[HISS] ScTiS (P4/nmm, No. 129): unit cell volume = 107.9 Å³, number of formula units Z = 2, volume per atom = 17.99 Å³
[DFT (LDA)] Ru2Ir3Si10 (I4/mmm, No. 139): unit cell volume = 449.0 Å³, number of formula units Z = 2
[DFT-PBEsol] TlInSSe (R3m): volume of the unit cell (hexagonal axes, 12 atoms) = 297.4 Å³, volume per atom = 24.78 Å³
[DFT-r2SCAN] AlGa3P3As (R3m, No. 160): cell volume (hexagonal axes) = 501.9 Å³, number of formula units Z = 3
[rev-vdW-DF2] Hf2SiS6 (P-31m): unit cell volume = 191.3 Å³, number of formula units Z = 1
[EAM (force field)] Zr (Cmcm, No. 63): volume of the unit cell = 92.74 Å³, number of atoms in the cell = 4, volume per atom = 23.19 Å³
[DFT-r2SCAN] Zr2Zn2Al (Cmmm, No. 65): volume of the conventional unit cell (Z = 2) = 178.2 Å³
[DFT-r2SCAN] BaSrAuSb (F-43m, No. 216): volume of the conventional unit cell (16 atoms) = 528.9 Å³
[DFT-PBEsol] CdZnSe2 (R-3m, No. 166): volume of the conventional unit cell (hexagonal axes) = 242.9 Å³, number of formula units Z = 3
[DFT-r2SCAN] FeCo2 (P4/mmm, No. 123): cell volume (6 atoms) = 67.56 Å³
[MACE-MPA-0 (machine-learned potential)] Ca3Au (Pnma, No. 62): unit cell volume (16 atoms) = 527.4 Å³, volume per atom = 32.96 Å³
[MACE-MPA-0 (machine-learned potential)] PbSi4 (I-4m2, No. 119): unit cell volume (Z = 4) = 480.8 Å³
[MEAM (force field)] L11 PtCu: unit cell volume (hexagonal axes) = 82.90 Å³, number of atoms in the cell = 6
[AM05] Zr3Ag (Pm-3m): volume of the unit cell (Z = 1) = 82.51 Å³
[DFT-r2SCAN] CaPdF4 (I4/mcm, No. 140): unit cell volume = 318.0 Å³, number of formula units Z = 4
[DFT (LDA)] Cu2Al3 (P-3m1, No. 164): cell volume V (Z = 1) = 70.46 Å³, volume per atom = 14.09 Å³
[DFT-HSE06] Ca6CuPd2Au3 (Cmmm, No. 65): unit cell volume = 563.5 Å³, number of formula units Z = 2, volume per atom = 23.48 Å³
[MACE-MPA-0 (machine-learned potential)] Sn3C2Si3 (P3m1): unit cell volume = 147.9 Å³, number of formula units Z = 1
[DFT-r2SCAN] ZnGeN2 (P-42c, No. 112): cell volume (16 atoms) = 181.4 Å³
[DFT-r2SCAN] SmHf2Rh3 (P4/mmm, No. 123): cell volume V = 111.4 Å³, number of formula units Z = 1
[r²SCAN+rVV10] chalcopyrite CuAlSe2: volume of the conventional unit cell = 341.8 Å³, number of formula units Z = 4
[DFT-HSE06] Na2HfF6 (R3, No. 146): volume of the unit cell (hexagonal axes) = 438.5 Å³, number of atoms in the cell = 27
[r²SCAN+rVV10] Sr3TiBi5 (P63/mcm, No. 193): volume of the conventional unit cell = 558.5 Å³, number of formula units Z = 2
[DFT-r2SCAN] BaLaAlO4 (Imma): conventional cell volume (Z = 4) = 441.5 Å³, volume per atom = 15.77 Å³